crystal; space group; case; method; remark; result
F2O3WZn; No. 63; hydrogen at an interstitial site; HSE; -; "(+/0) defect level above the top of the valence band 3.94 eV; (+/0) defect level below the bottom of the conduction band 1.10 eV"
fergusonite holmium orthotantalate; No. 15; oxygen vacancy, frac. coords [0.24, 0.47, 0.21], Wyckoff symbol 8f; DD-RSH-CAM; 4f levels left out; "(2+/+) defect level above the top of the valence band 4.29 eV; (2+/+) defect level below the bottom of the conduction band 2.68 eV; (+/0) defect level above the top of the valence band 4.66 eV; (+/0) defect level below the bottom of the conduction band 2.32 eV; (0/−) defect level above the top of the valence band 5.96 eV; (0/−) defect level below the bottom of the conduction band 1.01 eV"
AgCu2PSe4; No. 121; nickel substitutional on copper; r2SCAN with HSE06 band edges; -; "(+/0) defect level above the top of the valence band 0.51 eV; (+/0) defect level below the bottom of the conduction band 0.74 eV; (0/−) defect level above the top of the valence band 1.15 eV; (0/−) defect level below the bottom of the conduction band 0.10 eV"
bismuth platinate pyrochlore; -; oxygen vacancy, 8a site at (0.12, 0.12, 0.12); DD-RSH-CAM; further charges may be stable; "(2+/+) defect level above the top of the valence band 1.91 eV; (2+/+) defect level below the bottom of the conduction band 0.55 eV"
α-Sr3(PO4)2; R-3m; interstitial O; DD-RSH-CAM; -; "(2+/+) defect level above the top of the valence band 1.66 eV; (2+/+) defect level below the bottom of the conduction band 7.92 eV; (+/0) defect level above the top of the valence band 2.67 eV; (+/0) defect level below the bottom of the conduction band 6.91 eV; (0/2−) defect level above the top of the valence band 5.04 eV; (0/2−) defect level below the bottom of the conduction band 4.54 eV"
BaCO3; Pmmn; interstitial Li; r2SCAN with HSE06 band edges; further charges may be stable; "(+/0) defect level above the top of the valence band 4.74 eV; (+/0) defect level below the bottom of the conduction band 1.73 eV"
monoclinic HfO2; P21/c; Ca on Hf's site next to interstitial Li; r²SCAN; the host may rearrange around Ca_Hf–Li_i(+1); (+/−) defect level above the top of the valence band 0.09 eV
Ti(SeO3)2; P21/c; N on O's site, site 4e at 0.26 0.16 0.17; HSE; further charges may be stable; "(3+/−) defect level above the top of the valence band 1.89 eV; (3+/−) defect level below the bottom of the conduction band 2.13 eV"